Simulation summary

formula & space group & method & Sn s-projected share of the CB edge states [%] \\
\hline
cubic strontium tin oxide & #221 & r²SCAN & 63.5 \\